First-principles data

ordered Cd₀.₅Zn₀.₅S (space group P4̄m2, #115), pressure: 2 GPa | LDA | hole mass (harmonic mean over directions) 0.302 m_e